Simulation summary

Within DFT-r2SCAN, vanadium disilicide (VSi2) [Fddd] is found to have an isochoric heat capacity C_V at T = 50 K of 3.0 J/(mol K), an isochoric heat capacity C_V at T = 100 K of 20.4 J/(mol K) and an isochoric heat capacity C_V at T = 600 K of 71.1 J/(mol K).

CuAu-ordered Al0.5Ga0.5N [P-4m2] was studied in DFT-PBEsol, where its coefficient of linear expansion at 300 K averaged over the three principal axes equals 3.446 ppm/K, its Grüneisen γ(300 K) equals 0.804, its constant-pressure heat capacity (Cp) at 300 K equals 33.10 J/(mol K) and its entropy S at T = 298.15 K equals 26.72 J/(mol K).

Within PBEsol+DMFT, MoPd5Cu2 [Fmmm] is found to have a γ_el of 21.456 mJ/(mol K²).

Sc6PdBi2 [P-62m] was studied in DFT-r2SCAN, where its E above hull equals 23 meV per atom, its cohesive energy equals 4.29 eV atom⁻¹, its density of states at the Fermi energy equals 0.70 per eV per atom, its bare Sommerfeld coefficient equals 14.85 mJ/(mol K²), its crystal density equals 6.23 g cm⁻³ and its energy of formation including the spin-orbit interaction equals -0.617 eV atom⁻¹.

CoNi3 [P4/mmm] was studied in PBEsol+DMFT, where its γ_el equals 106.68 mJ/(mol K²).

Within DFT-r2SCAN, Nb6VMo5 [Immm] is found to have an E above hull of 15 meV per atom, a cohesive energy of 6.06 eV atom⁻¹, a density of states at the Fermi energy of 0.64 per eV per atom, a bare Sommerfeld coefficient of 18.0 mJ/(mol K²) and a crystal density of 9.06 g cm⁻³.

Within DFT-PBEsol, 2H-silver aluminum oxide (AgAlO2) is found to have a lowest ω_opt(Γ) (< 0 if imaginary) of 50.86 1/cm, a coefficient of linear expansion at 300 K averaged over the three principal axes of 7.180 ppm/K, a linear thermal expansivity normal to the c-axis at 300 K of 9.051 ppm/K, an α_c at 300 K of 3.439 ppm/K, a Grüneisen γ(300 K) of 1.301 and a constant-pressure heat capacity (Cp) at 300 K of 74.28 J/(mol K).

Sr2Pt6Ge3 [P-62m] was studied in DFT-r2SCAN, where its E above hull equals 84 meV per atom, its cohesive energy equals 5.20 eV atom⁻¹, its density of states at the Fermi energy equals 0.40 per eV per atom, its bare Sommerfeld coefficient equals 10.4 mJ/(mol K²), its crystal density equals 12.25 g cm⁻³ and its energy of formation including the spin-orbit interaction equals -0.682 eV atom⁻¹.

WRh4 [I4/m] was studied in PBEsol+DMFT, where its γ_el equals 16.830 mJ/(mol K²).

Within r²SCAN+U, BaPrMn2O5 [P4/mmm] is found to have an E above hull of 0.0 meV per atom, a density of states at the Fermi energy of 0.08 per eV per atom, a bare Sommerfeld coefficient of 1.80 mJ/(mol K²), a crystal density of 6.30 g cm⁻³ and a non-4f contribution to the total magnetic moment of 0.00 μB per formula unit.

Within PET-OMAD-S (machine-learned potential), ordered In0.5Al0.5Sb [Pmm2] is found to have a lowest ω_opt(Γ) (< 0 if imaginary) of 34.59 1/cm, a coefficient of linear expansion at 300 K averaged over the three principal axes of 1.018 ppm/K, a Grüneisen γ(300 K) of 0.114, a constant-pressure heat capacity (Cp) at 300 K of 47.04 J/(mol K) and an entropy S at T = 298.15 K of 79.28 J/(mol K).

Ni8RhS8 [Fm-3m] was studied in DFT-r2SCAN, where its E above hull equals 0.0 meV per atom, its cohesive energy equals 4.39 eV atom⁻¹, its density of states at the Fermi energy equals 0.74 per eV per atom, its bare Sommerfeld coefficient equals 29.8 mJ/(mol K²) and its crystal density equals 5.51 g cm⁻³.

Zr2Pt2Zn15 [R-3m] was studied in DFT-r2SCAN, where its E above hull equals 38 meV per atom, its cohesive energy equals 2.67 eV atom⁻¹, its density of states at the Fermi energy equals 0.30 per eV per atom, its bare Sommerfeld coefficient equals 13.3 mJ/(mol K²), its crystal density equals 9.16 g cm⁻³ and its energy of formation including the spin-orbit interaction equals -0.302 eV atom⁻¹.

Within PBEsol+DMFT, VRh2Ga [I4/mmm] is found to have a γ_el of 13.744 mJ/(mol K²).

glassy Fe68Zr20P12 (at.%) was studied in DFT-r2SCAN (remark: a learned potential made the glass), where its S_vib at T = 300 K equals 3.64 k_B per atom and its vibrational zero-point energy equals 36.2 meV per atom.

Ru2AlSn [P4/mmm] was studied in DFT-r2SCAN, where its coefficient of linear expansion at 300 K averaged over the three principal axes equals 8.800 ppm/K, its Grüneisen γ(300 K) equals 2.187, its constant-pressure heat capacity (Cp) at 300 K equals 94.88 J/(mol K) and its entropy S at T = 298.15 K equals 116.40 J/(mol K).

NiTi3S6 [P-31c] was studied in DFT-r2SCAN, where its isochoric heat capacity C_V at T = 50 K equals 35 J/(mol K), its isochoric heat capacity C_V at T = 100 K equals 112 J/(mol K), its isochoric heat capacity C_V at T = 200 K equals 195 J/(mol K), its isochoric heat capacity C_V at T = 298 K equals 222 J/(mol K), its isochoric heat capacity C_V at T = 600 K equals 242 J/(mol K) and its isochoric heat capacity C_V at T = 1000 K equals 247 J/(mol K).

manganese aluminum oxide (MnAl2O4) [Imma] was studied in r²SCAN+U, where its isochoric heat capacity C_V at T = 50 K equals 7.0 J/(mol K), its isochoric heat capacity C_V at T = 100 K equals 32.9 J/(mol K), its isochoric heat capacity C_V at T = 200 K equals 88.9 J/(mol K), its isochoric heat capacity C_V at T = 298 K equals 122.5 J/(mol K), its isochoric heat capacity C_V at T = 600 K equals 158.2 J/(mol K) and its isochoric heat capacity C_V at T = 1000 K equals 168.7 J/(mol K). Measurements on MnAl2O4 (spinel, Fd-3m) find a heat capacity of 30.2 cal/(mol K) (298 K).

Within PBEsol+DMFT, NbSTe [F-43m] is found to have a γ_el of 9.519 mJ/(mol K²).

Within PBEsol+DMFT, ordered W0.5Mo0.5IrCo2 [Amm2] is found to have a γ_el of 13.796 mJ/(mol K²).

Within DFT-r2SCAN, YRhAg2 [P4/mmm] is found to have an E above hull of 51 meV per atom, a cohesive energy of 4.21 eV atom⁻¹, a density of states at the Fermi energy of 0.25 per eV per atom, a bare Sommerfeld coefficient of 2.36 mJ/(mol K²) and a crystal density of 9.27 g cm⁻³.

Within r²SCAN, harmonic, at constant volume, Sc3BiAs [Pnma] is found to have a harmonic heat capacity C_V at 298 K (r2SCAN) of 118.0 J/(mol K).

ordered Mg2.5Zn0.5PdIn [P4/mbm] was studied in DFT-r2SCAN, where its E above hull equals 105 meV per atom, its cohesive energy equals 2.61 eV atom⁻¹, its density of states at the Fermi energy equals 0.30 per eV per atom, its bare Sommerfeld coefficient equals 3.50 mJ/(mol K²) and its crystal density equals 5.35 g cm⁻³.

Nb3Bi [Pm-3n] was studied in PBEsol+DMFT, where its γ_el equals 3.540 mJ/(mol K²).

BaYAgS3 [Cmcm] was studied in DFT-r2SCAN, where its phonon contribution to the entropy (T = 50 K) equals 29.4 J/(mol K), its phonon contribution to the entropy (T = 100 K) equals 81.0 J/(mol K), its phonon contribution to the entropy (T = 200 K) equals 161.4 J/(mol K), its phonon contribution to the entropy (T = 298 K) equals 216.0 J/(mol K), its phonon contribution to the entropy (T = 600 K) equals 317.4 J/(mol K) and its phonon contribution to the entropy (T = 1000 K) equals 393.0 J/(mol K).

Within DFT-r2SCAN, MgZr3PdPt2In2 [Amm2] is found to have an E above hull of 21 meV per atom, a cohesive energy of 5.16 eV atom⁻¹, a density of states at the Fermi energy of 0.42 per eV per atom, a bare Sommerfeld coefficient of 8.82 mJ/(mol K²), a crystal density of 9.80 g cm⁻³ and an energy of formation including the spin-orbit interaction of -0.827 eV atom⁻¹.

Within DFT-r2SCAN, Nb2Cr3Ru [P63/mmc] is found to have an E above hull of 180 meV per atom, a cohesive energy of 4.89 eV atom⁻¹, a density of states at the Fermi energy of 0.98 per eV per atom, a bare Sommerfeld coefficient of 13.86 mJ/(mol K²) and a crystal density of 8.44 g cm⁻³.

Within r²SCAN+rVV10, HfO2–SiO2–ZrO2 glass (54 mol% HfO2, 27 mol% SiO2, 19 mol% ZrO2) (remark: a learned potential made the glass) is found to have a S_vib at T = 300 K of 2.24 k_B per atom and a vibrational zero-point energy of 77.3 meV per atom.

CaLa2FeO6 [P-1] was studied in r²SCAN+U, where its isochoric heat capacity C_V at T = 50 K equals 38 J/(mol K), its isochoric heat capacity C_V at T = 100 K equals 89 J/(mol K), its isochoric heat capacity C_V at T = 200 K equals 163 J/(mol K), its isochoric heat capacity C_V at T = 298 K equals 200 J/(mol K), its isochoric heat capacity C_V at T = 600 K equals 235 J/(mol K) and its isochoric heat capacity C_V at T = 1000 K equals 244 J/(mol K).

Within r²SCAN+DMFT at 600 K with a fixed double counting, ScFeAl [Imma] (double counting: fixed, bands: r2scan, kelvin: 600) is found to have a percentage of magnetic-ion-derived states at the poorer edge of the DMFT gap E_g, reported as 0 if E_g is zero or set by a wide band of 0.00 % and an electronic heat capacity coefficient by DMFT of 16.8 mJ/(mol K²).

Within r²SCAN+rVV10, Ca2Bi2Se5 [P-3m1] is found to have an isochoric heat capacity C_V at T = 50 K of 94.5 J/(mol K), an isochoric heat capacity C_V at T = 100 K of 169.2 J/(mol K), an isochoric heat capacity C_V at T = 200 K of 207.9 J/(mol K), an isochoric heat capacity C_V at T = 298 K of 216.9 J/(mol K), an isochoric heat capacity C_V at T = 600 K of 222.3 J/(mol K) and an isochoric heat capacity C_V at T = 1000 K of 224.1 J/(mol K).

CrIr3 [Pmmn] was studied in PBEsol+DMFT, where its γ_el equals 10.396 mJ/(mol K²).